[HISS+SOC] tetragonal VMoN in P4/nmm, at the lattice parameters of TaMoN: D(E) averaged from about 0.2 eV below to about 0.2 eV above EF = 0.453 states/eV per atom
[r²SCAN+D3(BJ)-ATM] rhombohedral Ba3Sc4O9 in R3, at the lattice parameters of Ba3Lu4O9: calculated smallest valence-to-conduction band gap at the same k-point = 3.905 eV
[r²SCAN] orthorhombic Sc3Se4 in Cmmm: scandium 3d density of states at the Fermi energy per eV per scandium atom = 0.59, selenium 4p density of states at the Fermi energy per eV per selenium atom = 0.042
[HSE06 with spin–orbit coupling] triclinic K4UO5 in P-1, n-type carriers (remark: The electrons are so heavy that they may hop rather than move in bands, which the calculation assumes): absolute Seebeck coefficient S(T = 900 K) at doping level N = 1e+18 cm⁻³ = -777 μV/K, absolute Seebeck coefficient S(T = 900 K) at doping level N = 1e+19 cm⁻³ = -579 μV/K, absolute Seebeck coefficient S(T = 900 K) at doping level N = 1e+20 cm⁻³ = -380 μV/K, absolute Seebeck coefficient S(T = 900 K) at doping level N = 1e+21 cm⁻³ = -175 μV/K
[r²SCAN] YCu2Sb in P63/mmc: V/N = 18.7 Å³ per atom
[r²SCAN] orthorhombic YBiSn2O7 in Imma: electron effective mass mn* (density of states) = 0.54 m_e, effective conduction band density of states (300 K) = 9.8e+18 cm^-3, CB1–CB2 separation = 1.16 eV, mh* = 1.4 m_e, density of states effective mass of holes = 1.5 m_e, effective valence band density of states (300 K) = 4.6e+19 cm^-3
[r²SCAN+rVV10] K2CdHfTe4 in P2/m: average partial charge on potassium by Bader partitioning = 0.78 e, average partial charge on cadmium by Bader partitioning = 0.71 e, average partial charge on hafnium by Bader partitioning = 1.91 e, average partial charge on tellurium by Bader partitioning = -1.05 e
[r²SCAN+U] monoclinic RbNa2Fe3(P2O7)2Cl in C2/c: second-order elastic constant C11 = 112 GPa, second-order elastic constant C12 = 32.0 GPa, second-order elastic constant C13 = 54.0 GPa, second-order elastic constant C22 = 117 GPa, second-order elastic constant C23 = 40.3 GPa, second-order elastic constant C33 = 114 GPa
[r²SCAN] ZrCuSiAs-type LaZnAsO in P4/nmm, self-trapped electron (remark: no self-trapped carrier was found): self-trapping energy EST = 0.00 eV
[r²SCAN] Ca2Pd4Ga3Ge in P-4m2: shear modulus μ = 12.1 GPa, Young modulus = 34.5 GPa, Poisson's coefficient ν = 0.43, theoretical density = 6.97 g/cm³, bulk modulus B = 59.8 GPa, universal anisotropy index (5G_V/GR + KV/KR − 6) = 14
[PBEsol] orthorhombic Pb2MgSSe2 in Imm2, ε_[100] = +0.75%, uniaxial: lowest zone-center optical phonon frequency (negative if imaginary) = 41.45 cm^-1
[r²SCAN] Ba3La2Ti2Nb2O15 in P-3m1: electric field gradient (EFG) Vzz at lanthanum nuclei = -7.15 ×10²¹ V/m², ηQ(La) = 0.00, size of the La NMR quadrupolar coupling CQ = 35.6 MHz, highest ν_NQR(La) = 7.63 MHz, electric field gradient (EFG) Vzz at titanium nuclei = 0.77 ×10²¹ V/m², ηQ(Ti) = 0.00
[r²SCAN with spin–orbit coupling] orthorhombic Sr2NbO3N in Cmcm (remark: The undoped crystal's own electrons and holes change the coefficient by 10 μV/K or more up to 10¹⁸ per cm³ at 900 K, and the second set's often at heavier doping and lower temperature too. Those values hang on the gap, and on giving electrons and holes the same relaxation time. r2SCAN usually makes a gap too narrow. HSE06 gives these bands a gap of 1.52 eV): intrinsic Seebeck coefficient along the a axis at 600 K = -738 μV/K, intrinsic Seebeck coefficient along the a axis at 900 K = -513 μV/K, intrinsic b-axis thermopower at 600 K = -401 μV/K, intrinsic b-axis thermopower at 900 K = -297 μV/K, intrinsic Seebeck coefficient along the c axis at 600 K = -150 μV/K, intrinsic Seebeck coefficient along the c axis at 900 K = -115 μV/K
[HSE06+D3] monoclinic ZrSn2PtSe8 in P2/m: calculated smallest valence-to-conduction band gap at the same k-point = 0.968 eV
[r²SCAN+rVV10] CH5PO3N2 in P-1: second-order elastic constant C11 = 84.4 GPa, second-order elastic constant C12 = 16.0 GPa, second-order elastic constant C13 = 19.8 GPa, second-order elastic constant C22 = 110 GPa, second-order elastic constant C23 = 11.0 GPa, second-order elastic constant C33 = 40.4 GPa
[r²SCAN+U] orthorhombic InV2O5 in Cmcm: K0 = 174 GPa
[r²SCAN] trigonal V3CrIn2C2 in P3m1: E_f = -0.33 eV atom⁻¹
[PET-MAD, harmonic, on a structure that the potential relaxed and DFT didn't] trigonal GaHfN in P3m1: wavenumber of the lowest-lying q = 0 optical phonon computed with an ML potential (negative for an unstable mode) = 5 cm^-1, highest Γ-point phonon frequency without LO-TO splitting (machine-learning potential) = 675 cm^-1, phonon ω_min over cell-doubling q (ML potential, < 0 if imaginary) = -72 cm^-1, frequency of the most unstable phonon mode with a machine-learned interatomic potential (negative, or 0 if all modes are stable) = -72 cm^-1, MLIP maximum phonon frequency = 675 cm^-1
[r²SCAN+rVV10 shifted to the HSE06 gap] monoclinic K2NpSnSe4 in P2/m: calculated absorption edge offset above Eg = 0.12 eV, α_direct at λ = 589 nm = 5.8 per μm, ideal solar cell efficiency η (thickness L = 0.5 μm, direct absorption) = 27.7 %
[r²SCAN] rhombohedral Sr3YAl8 in R3m: K0 = 59 GPa
[r²SCAN] orthorhombic Sr2ZnNpS5 in Cmc21: nearest-neighbour bond length d(Zn–S) = 2.25 angstrom, nearest-neighbour bond length d(Np–S) = 2.63 angstrom, nearest-neighbour bond length d(Sr–S) = 2.96 angstrom
[r²SCAN] orthorhombic CoB in Pnma, at 300 kelvin: phonon thermal conductivity = 37 W/m·K, κ_lat without phonon-isotope scattering = 37 W/m·K, κ_lat (grain size 100 nm) = 22 W/m·K, lattice contribution to the thermal diffusivity = 9.4 mm²/s, isochoric volumetric heat capacity = 3.91 MJ/(m³ K), anharmonic phonon line width in % of frequency (heat-capacity-weighted average) = 0.71 [measured: thermal conductivity 17 W/(m K)]
[r²SCAN+rVV10] triclinic C8H10N4O4 in P-1: C 2p orbital occupancy per atom = 2.5, mean energy of the filled carbon 2p states measured from the valence band edge = -5.14 eV, H 1s orbital occupancy per atom = 0.6, mean energy of the filled hydrogen 1s states measured from the valence band edge = -5.80 eV, O 2p orbital occupancy per atom = 4.7, mean energy of the filled oxygen 2p states measured from the valence band edge = -3.32 eV
[HSE06] GaN, defect pair of a native Ga interstitial and Ga-site Sc (remark: Sc_Ga–Ga_i(+3) has rearranged away from the named sites): defect magnetic moment μ in the q = +3 state = 0 μ_B
[r²SCAN+rVV10] 2H-MoSe2 in P63/mmc, at 600 K: phonon thermal conductivity along the a axis = 24 W/m·K, lattice thermal conductivity κl in the b direction = 24 W/m·K, κL along c = 0.83 W/m·K
[r²SCAN] hexagonal Y3AlVS7 in P63: ab-plane hole mass = 12 m_e, hole effective mass along the c axis = 0.89 m_e
[r²SCAN+rVV10] rhombohedral NaTl2InBr6 in R-3: electron band mass = 0.87 m_e
[r²SCAN] rhombohedral Ca3ScRhO6 in R-3c: average partial charge on calcium by Bader partitioning = 1.58 e, average partial charge on scandium by Bader partitioning = 1.99 e, average partial charge on rhodium by Bader partitioning = 1.21 e, average partial charge on oxygen by Bader partitioning = -1.32 e
[r²SCAN+rVV10] CaZn2As2(0001) covered by t-ZrO2(101): work of separation = 0.715 J m-2, closest atomic contact across the interface = 2.03 angstrom, interfacial dipole = -0.447 eV
[r²SCAN+rVV10] tetragonal LaYAs2 in P4/mmm: opaque-surface solar absorptance α_sol = 64 %, visible light transmission (VLT) through a 10 nm film = 44 %, width of the hyperbolic frequency range = 0.00 eV, avg. Im ε_inter for λ from 800 to 2500 nm = 8.7
[r²SCAN] tetragonal Ta3Cr2Ru in P4/mmm: imaginary part of the interband dielectric function at 0.5 eV = 42, imaginary part of the interband dielectric function at 0.75 eV = 26, imaginary part of the interband dielectric function at 1 eV = 19, imaginary part of the interband dielectric function at 1.25 eV = 27, imaginary part of the interband dielectric function at 1.5 eV = 28, imaginary part of the interband dielectric function at 2 eV = 29
[LDA] trigonal Ti4PtS5Se5 in P3m1: D(E) averaged from about 0.4 eV below to about 0.4 eV above EF = 0.346 states/eV per atom